DFT results

formula & symmetry & system & functional & remark & result \\
\hline
F-43m YNiSb(100) on P4/nmm LaSF(001) & - & - & r2SCAN+rVV10 with HSE06 band edges & - & valence-band offset (film minus the substrate) 2.48 eV; conduction-band offset (film minus the substrate) 0.53 eV \\
Al2 N3 Sc1 & Imm2, No. 44 & - & PBEsol & - & m$_h$* (harmonic average over directions) 2.185 m_0; G$_{VRH}$ 72.72 GPa; isotropic Young's modulus in the Voigt–Reuss–Hill (VRH) scheme 192.1 GPa; Poisson's ratio (Voigt–Reuss–Hill average) 0.321; longitudinal wave velocity of the polycrystalline aggregate 9.069 km s⁻¹ \\
Au1 La1 O1 Se1 & P2$_1$, No. 4 & - & r2SCAN+rVV10 & - & calculated minimum direct energy gap 1.59 eV \\
low-temperature orthorhombic La$_2$NiO$_4$ & - & (001)-oriented surface, terminated by half a layer of O, with O beneath & r2SCAN+U & - & γ$_{surf}$ 1.08 J/m^2 \\
amorphous Ta2O5 & - & Nb on Ta's site, mean over sites, Fermi level at the valence band's top, against bcc Nb and bcc Ta & r²SCAN & the same calculation in HSE06 failed its lab check; a learned potential made the glass & ΔE$_f$ (charge state +1) 0.58 eV; ΔE$_f$ (charge state 0) 0.65 eV; ΔE$_f$ (charge state -1) 4.10 eV; ΔE$_f$ (charge state -2) 7.99 eV \\
Cs3Au2Br & Immm & at 1 GPa & PBEsol & - & minimum optical phonon frequency ω$_{min}$ at the Γ point (imaginary modes negative) 20.74 cm^-1 \\
Ag1 Al1 Ba2 Zn2 & Ibam, No. 72 & - & r²SCAN & - & absolute value of the nuclear quadrupole coupling constant of aluminum 8.37 MHz; highest nuclear quadrupole resonance frequency of aluminum 2.44 MHz \\
Ag2 Al1 Ba1 S4 & I222, No. 23 & - & r²SCAN & - & plasma frequency ω$_p$ 1.95 eV; RMS Fermi velocity 2.75 ×10⁵ m/s; figure of merit ρ$_{0λ}$ 40.8 ×10⁻¹⁶ Ω m²; lowest plasma frequency ω$_p$ 1.87 eV; max. plasma freq. 2.10 eV; resistivity–mean free path product along the best axis 34.2 ×10⁻¹⁶ Ω m² \\